tetragonal tungsten disilicide(101) surface (I4/mmm), slab: large by r²SCAN → r2SCAN-calculated carbon adsorption energy ΔE_C 2.51 eV, r2SCAN-calculated oxygen adsorption energy ΔE_O -0.89 eV, r²SCAN adsorption energy difference ΔE_C* − ΔE_O* 3.40 eV